Calculated properties

Compound & Space group & Theory & Remark & Result \\
\hline
AgFe & #123 & DFT-PBEsol & - & unit cell volume 28.39 Å³; number of formula units Z 1 \\
AlGa & #8 & DFT-PBEsol & - & cell volume 203.3 Å³; number of formula units Z 6; volume per atom 16.94 Å³ \\
W & I4/mmm & DFT-PBEsol & - & unit cell volume 32.03 Å³; number of atoms in the cell 2; volume per atom 16.02 Å³ \\
Ag$_2$BaSe$_2$ & #139 & DFT-PBEsol & - & cell volume (Z = 2) 237.6 Å³; volume per atom 23.76 Å³ \\
FGdO & #67 & DFT-r2SCAN & - & unit cell volume 146.9 Å³; number of formula units Z 4 \\
Hf2In2N & P-3m1 & DFT-r2SCAN & - & cell volume V 90.90 Å³; number of formula units Z 1 \\
Bi$_3$Pt$_4$SbSc$_4$ & #215 & DFT-PBEsol & - & volume of the conventional unit cell 263.9 Å³; number of formula units Z 1; volume per atom 21.99 Å³ \\
Au$_3$Mn & #139 & DFT-PBEsol & not the ground state & unit-cell volume (16 atoms) 262.1 Å³ \\
BiO$_6$Ru$_2$ & #162 & SevenNet-0 (machine-learned potential) & - & cell volume 116.0 Å³; number of formula units Z 1 \\
CF$_2$La$_2$ & #164 & DFT-r2SCAN & - & conventional cell volume 91.18 Å³; number of formula units Z 1 \\
Ga$_2$InN$_6$Sc$_3$ & #8 & DFT-r2SCAN & - & cell volume V (24 atoms) 262.6 Å³ \\
S$_3$Sc$_4$Se & #65 & DFT-r2SCAN & - & unit cell volume 293.8 Å³; number of formula units Z 2 \\
AsB & #42 & DFT (LDA) & - & unit cell volume 144.4 Å³; number of formula units Z 4; volume per atom 18.05 Å³ \\
La4N2Te3 & C2/c & DFT-r2SCAN & - & unit cell volume (Z = 4) 1052 Å³; volume per atom 29.22 Å³ \\
AsCaHg & #189 & DFT-PBE & - & unit cell volume (9 atoms) 225.0 Å³; volume per atom 25.00 Å³ \\
BiCuZn & #216 & DFT-PBEsol & - & unit-cell volume 236.8 Å³; number of atoms in the cell 12; volume per atom 19.73 Å³ \\